| compound | space group | functional | remark | result |
|---|---|---|---|---|
| Rb2Ge3Te5 | C2/m | vdW-DF-cx | - | unit-cell volume (Z = 2) 719.0 Å³ |
| Be3MgSeTe3 | R3m | PET-OMat-S (machine-learned potential) | - | unit-cell volume (hexagonal axes, 24 atoms) 574.6 Å³ |
| Pd3Al | Pm-3m | PET-OMat-S (machine-learned potential) | - | conventional cell volume 59.47 Å³; number of atoms in the cell 4 |
| Cu-Ir-Hg compound Cu2IrHg | P4/mmm | r2SCAN+SOC | - | cell volume V (4 atoms) 56.90 Å³; volume per atom 14.23 Å³ |
| Co-Ni-In compound Co2NiIn3 | P4/mmm | HISS | doubtful | unit cell volume 98.35 Å³; number of atoms in the cell 6; volume per atom 16.39 Å³ |
| Rb2KRhF6 | Fm-3m | DFT (LDA) | - | volume of the unit cell 649.1 Å³; number of atoms in the cell 40 |
| CoMnO3 (cobalt manganese oxide) | R-3 | r2SCAN+U | - | unit cell volume (hexagonal axes, Z = 6) 290.7 Å³; volume per atom 9.690 Å³ |
| Ge3TeSe2 | P3m1 | rev-vdW-DF2 | - | volume of the conventional unit cell 147.0 Å³; number of atoms in the cell 6 |
| paraguanajuatite (bismuth(III) selenide) | - | DFT (LDA) | - | volume of the conventional unit cell (hexagonal axes, 15 atoms) 408.7 Å³ |
| MgHgAs | P-1 | DFT-PBEsol | - | cell volume V 146.3 Å³; number of atoms in the cell 6 |
| Ge4Se3S | P-1 | r2SCAN+rVV10 | - | unit-cell volume (16 atoms) 368.5 Å³ |
| Ir-Rh compound IrRh3 | P-6m2 | DFT-r2SCAN | - | conventional cell volume (4 atoms) 55.56 Å³ |
| Au-Ag compound Au8Ag | I4/mmm | DFT-PBEsol | - | volume of the unit cell 304.9 Å³; number of formula units Z 2 |
| YCN2F | Cmcm | PET-OMAD-S (machine-learned potential) | - | unit-cell volume (Z = 4) 230.4 Å³ |
| Al-Y compound Al5Y | P4/mmm | DFT-r2SCAN | - | volume of the conventional unit cell (6 atoms) 113.3 Å³ |
| In3Al2N5 | Cm | DFT-PBEsol | - | unit cell volume 265.3 Å³; number of formula units Z 2 |